Q: What does r²SCAN+U give for Mg2ScWO6 (space group P1)?
A: The elastic tensor component C$_{44}$ is 91.7 GPa, the elastic tensor component C$_{55}$ is 88.2 GPa, the elastic tensor component C$_{66}$ is 88.2 GPa, the elastic tensor component C$_{14}$ is 1.1 GPa, the elastic tensor component C$_{15}$ is -5.1 GPa and the elastic tensor component C$_{16}$ is 3.0 GPa.

Task: estimate the r2SCAN result for cubic Mn$_5$PdS$_8$ (space group F-43m).
Answer: elastic tensor component C$_{11}$ 90.1 GPa, elastic tensor component C$_{12}$ 70.3 GPa and elastic tensor component C$_{44}$ 35.3 GPa

Task: estimate the r2SCAN result for Ni9Ge2Sb (space group P4/mmm).
Answer: elastic tensor component C$_{11}$ 307 GPa, elastic tensor component C$_{12}$ 152 GPa, elastic tensor component C$_{13}$ 156 GPa, elastic tensor component C$_{33}$ 301 GPa, elastic tensor component C$_{44}$ 106 GPa and elastic tensor component C$_{66}$ 104 GPa

Q: What does r2SCAN give for Sc4CS2 (space group Cmmm)?
A: The elastic tensor component C$_{11}$ is 138 GPa, the elastic tensor component C$_{12}$ is 54.0 GPa, the elastic tensor component C$_{13}$ is 61.6 GPa, the elastic tensor component C$_{22}$ is 192 GPa, the elastic tensor component C$_{23}$ is 31.8 GPa and the elastic tensor component C$_{33}$ is 203 GPa.

Task: estimate the r²SCAN+rVV10 result for orthorhombic CsHoSiS$_4$ (space group P2$_1$2$_1$2$_1$).
Answer: elastic tensor component C$_{11}$ 60.0 GPa, elastic tensor component C$_{12}$ 16.5 GPa, elastic tensor component C$_{13}$ 11.0 GPa, elastic tensor component C$_{22}$ 77.6 GPa, elastic tensor component C$_{23}$ 11.7 GPa and elastic tensor component C$_{33}$ 51.9 GPa

Task: estimate the r²SCAN+rVV10 result for lithium formate monohydrate (CH$_3$LiO$_3$).
Answer: elastic tensor component C$_{11}$ 50.2 GPa, elastic tensor component C$_{12}$ 13.0 GPa, elastic tensor component C$_{13}$ 34.1 GPa, elastic tensor component C$_{22}$ 25.1 GPa, elastic tensor component C$_{23}$ 12.5 GPa and elastic tensor component C$_{33}$ 53.2 GPa

Q: What does r²SCAN+U give for monoclinic MnTeO$_4$ (space group P2/c)?
A: The elastic tensor component C$_{44}$ is 70.0 GPa, the elastic tensor component C$_{55}$ is 65.6 GPa, the elastic tensor component C$_{66}$ is 69.2 GPa, the elastic tensor component C$_{15}$ is 18.8 GPa, the elastic tensor component C$_{25}$ is 3.2 GPa and the elastic tensor component C$_{35}$ is 32.8 GPa.

Task: estimate the r²SCAN+rVV10 result for Sr3ScAs3 (space group Pnma).
Answer: elastic tensor component C$_{11}$ 62.9 GPa, elastic tensor component C$_{12}$ 32.6 GPa, elastic tensor component C$_{13}$ 25.7 GPa, elastic tensor component C$_{22}$ 85.1 GPa, elastic tensor component C$_{23}$ 32.1 GPa and elastic tensor component C$_{33}$ 67.7 GPa